r²SCAN gives Y<sub>4</sub>ZrN<sub>5</sub> [I4/m] a volume of the unit cell of 279.8 Å³ and a number of atoms in the cell of 20.

r2SCAN+U gives LiCo<sub>2</sub>O<sub>3</sub> [C2/m] a cell volume of 207.4 Å³, a number of formula units Z of 4 and a volume per atom of 8.640 Å³.

PET-OMAD-S (machine-learned potential) predicts that Hf<sub>2</sub>Ru [I4/mmm] has a volume of the conventional unit cell (6 atoms) of 108.5 Å³.

GFN1-xTB (tight binding) gives wurtzite indium monophosphide [P6<sub>3</sub>mc] a unit cell volume (Z = 2) of 106.8 Å³.

r2SCAN0 gives Ba<sub>23</sub>Sr<sub>8</sub>LaO<sub>32</sub> [P4/mmm] a unit cell volume of 1276 Å³ and a number of formula units Z of 1.

r²SCAN predicts that rock-salt TiN [Fm-3m] has a cell volume V (Z = 4) of 75.76 Å³.

PW91 predicts that beta-MnO2 [P42/mnm] (remark: not the ground state) has a conventional cell volume (Z = 2) of 57.04 Å³ and a volume per atom of 9.506 Å³.

PET-MAD-S 1.6+D3(BJ) (machine-learned potential) gives Ga<sub>4</sub>Se<sub>3</sub>S [P3m1] a volume of the conventional unit cell of 189.1 Å³ and a number of formula units Z of 1.

r²SCAN predicts that Mg2V4O9 [C2/c] has a unit cell volume (60 atoms) of 592.2 Å³.

PET-OMat-S (machine-learned potential) gives PtCuCo [F-43m] a cell volume (Z = 4) of 179.6 Å³.

N12 gives Ti3TaIr2 [Cmmm] a unit-cell volume (Z = 2) of 181.1 Å³.

r2SCAN+rVV10 gives Nd<sub>2</sub>NCl<sub>2</sub> [P-3m1] a volume of the unit cell (5 atoms) of 113.9 Å³.

PBEsol predicts that Cd<sub>3</sub>ZnO<sub>4</sub> [Cmmm] has a volume of the unit cell of 196.0 Å³ and a number of formula units Z of 2.

r²SCAN gives RhSbSe [P2<sub>1</sub>3] a unit cell volume (12 atoms) of 241.1 Å³ and a volume per atom of 20.09 Å³.

r2SCAN+rVV10 predicts that MgSiO3 [R3c] has a conventional cell volume (hexagonal axes, 30 atoms) of 249.6 Å³ and a volume per atom of 8.319 Å³.

LAK gives lutetium nickel borocarbide [I4/mmm] a cell volume (Z = 2) of 128.8 Å³.

HSE06 gives Cu<sub>2</sub>AgAuGa<sub>4</sub>O<sub>8</sub> [C2/m] a unit cell volume (32 atoms) of 368.2 Å³.

rSCAN predicts that Y<sub>2</sub>CuAl [Fm-3m] has a cell volume V (16 atoms) of 361.7 Å³.

r²SCAN gives Ca<sub>2</sub>Zn<sub>2</sub>O<sub>2</sub>SeTe [P3m1] a unit cell volume (Z = 1) of 160.2 Å³.

HSE06 predicts that Ge<sub>3</sub>Si<sub>3</sub>N<sub>8</sub> [Cc] has a volume of the conventional unit cell of 637.0 Å³ and a number of formula units Z of 4.

PET-OMAD-S (machine-learned potential) gives aluminium nitride [F-43m] a cell volume (8 atoms) of 83.97 Å³.

r²SCAN gives Zr<sub>2</sub>Cu<sub>3</sub>Be<sub>14</sub> [R-3m] a unit cell volume (hexagonal axes, Z = 3) of 576.8 Å³.

PBEsol+U predicts that EuMg6In2 [P4/mmm] has a unit cell volume of 225.2 Å³ and a number of atoms in the cell of 9.

r2SCAN+D3(BJ) predicts that AlGa2 [Fd-3m] has a volume of the unit cell of 424.3 Å³, a number of atoms in the cell of 24 and a volume per atom of 17.68 Å³.